DFT-PBEsol gives Mo2C8O2NCl4 [#38] a volume of the conventional unit cell (68 atoms) of 1008 Å³.
DFT-PBEsol predicts that HgMg3S2Te2 [P1] has a volume of the conventional unit cell (8 atoms) of 223.6 Å³.
DFT-r2SCAN gives intermetallic Ni3Ir2Cu2Pb [#129] a volume of the conventional unit cell (16 atoms) of 234.1 Å³.
DFT-HSE06 predicts that Cs4KCuO2S [#123] has a volume of the conventional unit cell of 306.0 Å³ and a number of formula units Z of 1.
r2SCAN+rVV10 gives LaIrSb (lanthanum iridium antimonide) [#109] a volume of the conventional unit cell of 298.9 Å³ and a number of atoms in the cell of 12.
GFN1-xTB (tight binding) predicts that PtS2 (platinum sulfide) [#227] has a volume of the conventional unit cell of 987.7 Å³, a number of formula units Z of 16 and a volume per atom of 20.58 Å³.
PBE+D3 gives Heusler Rh2CuSn [#225] a volume of the conventional unit cell (Z = 4) of 231.7 Å³.
PET-OMat-S (machine-learned potential) gives Ti2NbMoSi8 (titanium niobium molybdenum silicide) [#25] a volume of the conventional unit cell of 173.8 Å³ and a number of formula units Z of 1.
EAM (force field) gives intermetallic CuAl3 [#166] a volume of the conventional unit cell (hexagonal axes, 12 atoms) of 172.5 Å³.
PET-OMAD-S (machine-learned potential) predicts that BaAl2S4 (barium aluminum sulfide) [#97] has a volume of the conventional unit cell (14 atoms) of 347.9 Å³.
BLYP gives intermetallic NbIr2 [#139] a volume of the conventional unit cell (6 atoms) of 101.2 Å³ and a volume per atom of 16.86 Å³.
vdW-DF3-opt1 gives AsSCl [#11] a volume of the conventional unit cell (Z = 2) of 136.3 Å³.
DFT-r2SCAN gives WTiV2O8 (tungsten titanium vanadium oxide) [#8] a volume of the conventional unit cell (24 atoms) of 292.3 Å³.
r2SCAN+U gives Fe2(SO4)2(OH)·H2O [#1] a volume of the conventional unit cell (17 atoms) of 177.1 Å³.
DFT-PBEsol predicts that intermetallic Ca4Cd3AuZn8 [#8] has a volume of the conventional unit cell of 638.0 Å³, a number of atoms in the cell of 32 and a volume per atom of 19.94 Å³.
DFT (LDA) predicts that δ1-MoN has a volume of the conventional unit cell (2 atoms) of 19.47 Å³.
PET-OMAD-S (machine-learned potential) predicts that A15 Mo3Pt has a volume of the conventional unit cell of 121.7 Å³ and a number of formula units Z of 2.
DFT-PBEsol gives CdZnGa4O8 (cadmium zinc gallium oxide) [#216] a volume of the conventional unit cell (56 atoms) of 612.8 Å³.
rigid-ion Morse (force field) gives TiO2 (titanium oxide) [#154] a volume of the conventional unit cell of 172.7 Å³, a number of formula units Z of 3 and a volume per atom of 19.19 Å³.
DFT-PBEsol gives intermetallic RuNiCuGa [#216] a volume of the conventional unit cell (Z = 4) of 195.1 Å³ and a volume per atom of 12.19 Å³.
DFT-r2SCAN predicts that RaZnOS [Cmcm] has a volume of the conventional unit cell of 331.7 Å³ and a number of atoms in the cell of 16.
DFT-r2SCAN gives La2SbAs [#141] a volume of the conventional unit cell (16 atoms) of 521.8 Å³.
DFT-PBEsol gives Nb3S (niobium sulfide) [#223] a volume of the conventional unit cell (Z = 2) of 125.4 Å³.
DFT-PBEsol gives Na3LiCl4 (sodium lithium chloride) [#44] a volume of the conventional unit cell (16 atoms) of 400.0 Å³.